DFT results

| formula | symmetry | case | theory | result | experiment |
|---|---|---|---|---|---|
| tetragonal CdMn4Se5 | I-4 | - | r²SCAN+rVV10 | lead of parallel spins over the best other order -114 meV per magnetic atom | - |
| orthorhombic ZrScCo4Si4 | Cmmm | - | PBEsol | density 6.093 g/cm³; mean distance to the nearest neighbour 2.350 Å; lattice constant a 5.261 Å; lattice constant b 9.543 Å; lattice constant c 5.258 Å; mean distance from Sc to its 16 nearest neighbours 2.954 Å | - |
| tetragonal iridium(IV) oxide (IrO2) | P4_2/mnm | pressurized to 6 GPa | PBEsol | resistivity times mean free path, ρλ (along c) 15.28 10⁻¹⁶ Ω m² | - |
| W3S5Se | Cm | sheet, 1 layer | PET-MAD-S 1.6+D3(BJ) (machine-learned potential) | cleavage energy 0.49 J/m² | - |
| orthorhombic Li3MnO3F | Pmmm | - | r²SCAN+U | largest atomic moment 2.60 μB; magnetisation 0.00 T; lead of parallel spins over the best other order -40.9 meV per magnetic atom | - |
| C3O3N3Cl3 | Cmcm | - | r²SCAN+D4 | volume 16.1 Å³ per atom | - |
| LiNi2Sn | Fm-3m | - | LDA | formation energy -0.32 eV per atom | - |
| zinc-blende beryllium selenide | F-43m | - | MS2 | hole mass (harmonic mean over directions) 0.387 m_e | - |
| orthorhombic antimony sesquioxide (Sb2O3) | Iba2 | - | r2SCAN | density 5.56 g/cm³; energy above competing phases 23 meV/atom; cohesive energy 4.11 eV/atom | Sb2O3 (phase not stated): cohesive energy 4.14 eV per atom (heats of formation); Sb2O3 (valentinite, Pccn): density 5.72 g/cm³ |
| cubic elemental tantalum (Ta) | Im-3m | +1.5% (001) biaxial strain, out-of-plane dimension fixed | r2SCAN | resistivity times mean free path, ρλ (in the basal plane) 4.546 10⁻¹⁶ Ω m²; resistivity times mean free path, ρλ (along c) 4.342 10⁻¹⁶ Ω m²; energy relative to the unstrained cell 10.71 meV/atom; mean in-plane stress, positive in tension 6.163 GPa | - |
| orthorhombic Ba2Mn2O5 | Cmcm | transition: Néel | r²SCAN+U fit to orders | Curie-Weiss temperature by the fit to orders -845 K; magnon bandwidth by the fit to orders 104 meV; magnon speed by the fit to orders 35.8 km/s | - |
| tetragonal ScZr2Ga | P4/mmm | - | PET-OMat | rise of pressure for each kelvin at fixed volume and 300 K by a learned potential 2.64 MPa/K | - |